Computed values

TiNbSe4 [P2/m] by r²SCAN+rVV10 → resistivity × MFP, worst axis 151 ×10⁻¹⁶ Ω m²
orthorhombic O₆Pt₃Y [Cmmm] by DFT-r2SCAN → interband ε2 at 3 eV 7.0, interband ε2 at 5 eV 5.6
monoclinic Al₄AsN₂P [Pm] by DFT-PBEsol → mean density of states in a window of roughly ±0.2 eV centred on EF 0.091 states/eV per atom
Nb5Ga3 [I4/mcm] by PBE+D3 → cell parameter a 10.241 angstrom, cell parameter along the c axis 5.014 angstrom [expt.: a = 10.32, c = 5.06 Å (W5Si3 type)]
monoclinic Cu₃Ni [C2/m], neutral copper vacancy (VCu) (site 3 of 3), supercell of 32 atoms by SCAN+rVV10 → mean density of states in a window of roughly ±0.4 eV centred on EF 0.542 states/eV per atom
Cu2V2O7 [P-1], at 300 K by DFT-r2SCAN → frequency ω at which the normalized cumulative κL reaches 50% 49 cm⁻¹, frequency ω at which the normalized cumulative κL reaches 90% 225 cm⁻¹
orthorhombic HN₂O₂PRa₂ [Pnma] by r²SCAN+rVV10 → shear modulus μ 41 GPa, Young modulus 105 GPa
orthorhombic La₃MnS₆ [Cmc2₁] by r²SCAN+rVV10 → ⟨q_Bader⟩(La) 1.94 e, ⟨q_Bader⟩(Mn) 1.26 e, ⟨q_Bader⟩(S) -1.18 e